Calculated properties

| Compound | Space group | Case | Functional | Remark | Result | measured |
|---|---|---|---|---|---|---|
| 3R β-CuCNS | - | - | r²SCAN | - | lowest q = 0 optical phonon frequency ν_opt (minus sign if imaginary) 113.0 cm⁻¹; directionally averaged linear coefficient of thermal expansion (CTE) at 300 K 12.17 ppm/°C; in-plane (⊥ c) coefficient of linear thermal expansion at 300 K 21.68 ppm/°C; linear thermal expansion coefficient parallel to the c axis at 300 K -6.848 ppm/°C; Grüneisen γ(300 K) 0.865; isobaric heat capacity at 300 K 78.28 J/(mol K) | - |
| amorphous Al84Zr16 oxide | - | - | r²SCAN+rVV10 | a learned potential made the glass | S_vib(300 K) 1.67 k_B per atom; ZPE 87.2 meV per atom | - |
| YCo | R-3m | - | r²SCAN+rVV10, harmonic | - | ratio of the frequencies just above and just below the lowest phonon gap in r2SCAN (1 for a gapless spectrum) 1; zero-point energy EZP from r2SCAN phonons 28.9 meV per atom; r²SCAN-calculated S_vib at 298 K 71.4 J/(mol K) | - |
| AgZn2F5 | #63 | - | r²SCAN | - | vibrational entropy S_vib at T = 50 K 28.0 J/(mol K); vibrational entropy S_vib at T = 100 K 77.6 J/(mol K); vibrational entropy S_vib at T = 200 K 168.0 J/(mol K); vibrational entropy S_vib at T = 298 K 234.4 J/(mol K); vibrational entropy S_vib at T = 600 K 364.8 J/(mol K); vibrational entropy S_vib at T = 1000 K 464.8 J/(mol K) | - |
| chalcopyrite In0.5Ga0.5As | - | - | r²SCAN+rVV10 | - | heat capacity at constant volume (50 K) 16.0 J/(mol K); heat capacity at constant volume (100 K) 31.6 J/(mol K); heat capacity at constant volume (200 K) 43.6 J/(mol K); heat capacity at constant volume (298 K) 46.8 J/(mol K); heat capacity at constant volume (600 K) 49.2 J/(mol K); heat capacity at constant volume (1000 K) 49.6 J/(mol K) | - |
| Pd3Zn2Al | #65 | - | r²SCAN | - | energy above the ground-state hull 8 meV per atom; cohesive energy per atom 3.84 eV/atom; total DOS at the Fermi energy 0.36 per eV per atom; γ_band 5.10 mJ/(mol K²); crystallographic density Dx 9.42 g/cm^3 | - |
| RuIrO4 | Pmn21 | - | PBEsol+DMFT | - | Sommerfeld coefficient γ 11.616 mJ/(mol K²) | - |
| Sr2RhPtSi2 | #115 | - | PBEsol+DMFT | - | Sommerfeld coefficient γ 5.196 mJ/(mol K²) | - |
| YMoO3 | Pnma | - | r²SCAN+U, quasi-harmonic to first order, at constant pressure, with the electrons' part, if any | - | heat capacity at constant pressure at 300 K (r2SCAN+U) 100.0 J/(mol K) | - |
| Cu3Au-type PtCu3 | - | - | r²SCAN | - | heat capacity at constant volume (50 K) 29.2 J/(mol K); heat capacity at constant volume (100 K) 66.0 J/(mol K); heat capacity at constant volume (200 K) 89.2 J/(mol K); heat capacity at constant volume (298 K) 94.8 J/(mol K); heat capacity at constant volume (600 K) 98.4 J/(mol K); heat capacity at constant volume (1000 K) 99.2 J/(mol K) | - |
| TaNi3 | #59 | -1% uniaxial strain along [100] | PBEsol+DMFT | - | Sommerfeld coefficient γ 6.564 mJ/(mol K²) | - |
| 1T-niobium disulfide (NbS2) | - | - | PBEsol+DMFT | - | Sommerfeld coefficient γ 5.322 mJ/(mol K²) | NbS2 (2H, P63/mmc): Sommerfeld coefficient = 18 mJ/(mol K²) (approximate value) |
| full-Heusler Ba2AuSb | - | - | r²SCAN | - | lowest q = 0 optical phonon frequency ν_opt (minus sign if imaginary) 40.19 cm⁻¹; directionally averaged linear coefficient of thermal expansion (CTE) at 300 K 20.32 ppm/°C; Grüneisen γ(300 K) 1.817; isobaric heat capacity at 300 K 102.08 J/(mol K); third-law entropy at 298.15 K 223.44 J/(mol K) | - |
| YAgIn5 | P4/mmm | - | r²SCAN | - | energy above the ground-state hull 38 meV per atom; cohesive energy per atom 3.00 eV/atom; total DOS at the Fermi energy 0.39 per eV per atom; γ_band 6.37 mJ/(mol K²); crystallographic density Dx 7.43 g/cm^3 | - |
| chalcopyrite MgSnAs2 | #122 | - | r²SCAN+rVV10 | - | heat capacity at constant volume (50 K) 30.8 J/(mol K); heat capacity at constant volume (100 K) 60.4 J/(mol K); heat capacity at constant volume (200 K) 85.6 J/(mol K); heat capacity at constant volume (298 K) 92.8 J/(mol K); heat capacity at constant volume (600 K) 98.0 J/(mol K); heat capacity at constant volume (1000 K) 99.2 J/(mol K) | - |
| Ag3CrF8 | C222 | - | r²SCAN+U | - | energy above the ground-state hull 52 meV per atom; total DOS at the Fermi energy 0.11 per eV per atom; γ_band 3.0 mJ/(mol K²); crystallographic density Dx 4.49 g/cm^3 | - |
| MnNi2Pt3 | #65 | - | r²SCAN | - | energy above the ground-state hull 25 meV per atom; cohesive energy per atom 5.26 eV/atom; total DOS at the Fermi energy 0.71 per eV per atom; γ_band 10.02 mJ/(mol K²); crystallographic density Dx 15.36 g/cm^3; spin-orbit-corrected formation energy per atom -0.318 eV/atom | - |
| Sc3ZrN4 | Cmmm | - | r²SCAN | - | vibrational entropy S_vib at T = 50 K 2.4 J/(mol K); vibrational entropy S_vib at T = 100 K 16.8 J/(mol K); vibrational entropy S_vib at T = 200 K 70.4 J/(mol K); vibrational entropy S_vib at T = 298 K 123.2 J/(mol K); vibrational entropy S_vib at T = 600 K 242.4 J/(mol K); vibrational entropy S_vib at T = 1000 K 340.0 J/(mol K) | - |
| YNi6Pt6 | #71 | - | r²SCAN | - | energy above the ground-state hull 46 meV per atom; cohesive energy per atom 5.44 eV/atom; total DOS at the Fermi energy 0.75 per eV per atom; γ_band 22.9 mJ/(mol K²); crystallographic density Dx 14.58 g/cm^3; spin-orbit-corrected formation energy per atom -0.335 eV/atom | - |
| molybdomenite (lead selenite) (PbSeO3) | - | - | r²SCAN+rVV10 | - | vibrational entropy S_vib at T = 50 K 24.0 J/(mol K); vibrational entropy S_vib at T = 100 K 58.5 J/(mol K); vibrational entropy S_vib at T = 200 K 110.0 J/(mol K); vibrational entropy S_vib at T = 298 K 148.0 J/(mol K); vibrational entropy S_vib at T = 600 K 224.5 J/(mol K); vibrational entropy S_vib at T = 1000 K 285.5 J/(mol K) | standard entropy = 166.1 J/(mol K) (298.15 K, derived from measured solubility and reaction enthalpy, uncertainty 21) |
| Rh3In | #194 | - | PBEsol+DMFT | - | Sommerfeld coefficient γ 6.548 mJ/(mol K²) | - |
| TiFeAl | I4mm | - | r²SCAN+DMFT at 600 K with a fixed double counting | - | magnetic-ion share of the DMFT DOS at the gap edge where that share is smaller (0 if gapless or if a wide band sets the gap) 0.00 %; electronic heat capacity coefficient by DMFT 22.5 mJ/(mol K²) | - |
| SrNi2(AsO4)2 | #148 | - | harmonic phonons (r²SCAN+U, with PBEsol+U's Born charges) | - | first phononic bandgap edge ratio f_upper/f_lower from r2SCAN+U (1 when there is no gap) 1.18; vibrational zero-point energy at the r2SCAN+U level 70.2 meV per atom; vibrational entropy at 298 K (r2SCAN+U) 264 J/(mol K); vibrational heat capacity Cv at 298 K from r2SCAN+U harmonic phonons 242 J/(mol K) | - |
| CaPd2SiAs | #107 | - | PBEsol+DMFT | - | Sommerfeld coefficient γ 4.715 mJ/(mol K²) | - |
| AlSiNSeF2 | #9 | - | PET-MAD, harmonic, at constant volume, on a structure that the potential relaxed and DFT didn't | - | harmonic heat capacity at 298 K by a learned potential 109.8 J/(mol K) | - |
| Rb2AlNp3O12 | R-3m | - | r²SCAN | - | energy above the ground-state hull 57 meV per atom; cohesive energy per atom 5.73 eV/atom; total DOS at the Fermi energy 0.71 per eV per atom; γ_band 30.2 mJ/(mol K²); crystallographic density Dx 6.15 g/cm^3; spin-orbit-corrected formation energy per atom -2.881 eV/atom | - |
| BiZn2O2(PO4) | Pnma | - | r²SCAN | - | heat capacity at constant volume (50 K) 39 J/(mol K); heat capacity at constant volume (100 K) 88 J/(mol K); heat capacity at constant volume (200 K) 150 J/(mol K); heat capacity at constant volume (298 K) 184 J/(mol K); heat capacity at constant volume (600 K) 226 J/(mol K); heat capacity at constant volume (1000 K) 240 J/(mol K) | - |
| non-crystalline Si–Zr–O–N (34 at.% Si, 3.4 at.% Zr, 38.2 at.% O and 24.4 at.% N) | - | - | r²SCAN+rVV10 | a learned potential made the glass | S_vib(300 K) 1.52 k_B per atom; ZPE 105 meV per atom | - |
| Co4Cu | R-3m | (10-11) surface, 4.2 Å film | PBEsol+DMFT | - | Sommerfeld coefficient γ 121.25 mJ/(mol K²) | - |
| Cu6MgO8 | Fm-3m | - | r²SCAN | - | heat capacity at constant volume (50 K) 34 J/(mol K); heat capacity at constant volume (100 K) 106 J/(mol K); heat capacity at constant volume (200 K) 224 J/(mol K); heat capacity at constant volume (298 K) 286 J/(mol K); heat capacity at constant volume (600 K) 348 J/(mol K); heat capacity at constant volume (1000 K) 364 J/(mol K) | - |
| MoGeSi | #22 | - | PBEsol+DMFT | - | Sommerfeld coefficient γ 1.551 mJ/(mol K²) | - |
| FeCo3Al4 | #123 | - | PBEsol+DMFT | - | Sommerfeld coefficient γ 12.144 mJ/(mol K²) | - |